PET-OMAD-S (machine-learned potential) run on orthorhombic Ga2AlAs3 (space group Cmc2_1, No. 36) finished: cell volume V = 546.8 Å³, number of formula units Z = 4